- B3 beryllium telluride: DFT-LDA unit cell volume (Z = 4) 172.8 Å³
- Fe₃NiAu₄ in No. 10: PET-OMat-S (machine-learned potential) unit cell volume (8 atoms) 119.6 Å³, volume per atom 14.95 Å³
- Pb₂HfSnO₆ in No. 123: DFT-LDA unit cell volume 134.7 Å³, number of formula units Z 1, volume per atom 13.47 Å³
- Pb₂NiPoO₆ in No. 12: r²SCAN+U unit cell volume (20 atoms) 270.0 Å³
- ScTa₆Ge in No. 210: r2SCAN meta-GGA unit cell volume 1148 Å³, number of atoms in the cell 64, volume per atom 17.93 Å³
- Cs₂Co₃Sb₃ in No. 193: r²SCAN+rVV10 unit cell volume 525.1 Å³, number of formula units Z 2
- BaCr₂O₅ in No. 59: r²SCAN+rVV10 unit cell volume (Z = 2) 219.9 Å³
- CdZn₄Te₅ in No. 44: Stillinger-Weber (force field) unit cell volume 588.6 Å³, number of formula units Z 2
- Ag₂HgGeS₂Se₂ in No. 42: MACE-MPA-0+D3(BJ) (machine-learned potential) unit cell volume (32 atoms) 788.5 Å³
- GeSc₂Se₂Te₂ in No. 119: r2SCAN meta-GGA unit cell volume (14 atoms) 372.3 Å³
- Ga₃Al₂NSb₄ in No. 160: DFT (PBEsol) unit cell volume (hexagonal axes, Z = 3) 762.1 Å³
- Sr₁₆BeZn₇P₁₆ in No. 1: r2SCAN meta-GGA unit cell volume 1030 Å³, number of atoms in the cell 40